DFT results

1. LuSBr (#59): rev-vdW-DF2 unit-cell volume (6 atoms) 166.0 Å³
2. CaPtCN (#129): SCAN unit-cell volume (8 atoms) 102.9 Å³
3. Rb<sub>2</sub>MgHfO<sub>4</sub> (#13): DFT (r2SCAN) unit-cell volume (Z = 2) 233.1 Å³, volume per atom 14.57 Å³
4. Sr<sub>2</sub>TaNO<sub>3</sub> (#63): MACE-MPA-0 (machine-learned potential) unit-cell volume (28 atoms) 423.1 Å³